First-principles data

r2SCAN meta-GGA gives Pd2ScF8 (C2/m) an elastic constant C46 of 1.4 GPa.
r2SCAN with HSE06 band edges gives a native rubidium interstitial in RbZn2(HPO4)(PO4) (P-1) (in the growth regime where the defect forms most readily) (remark: further charges may be stable) a charge-state +1 formation energy (E_F at the VB maximum) of -1.65 eV and a charge-state 0 formation energy (E_F at the VB maximum) of 3.20 eV.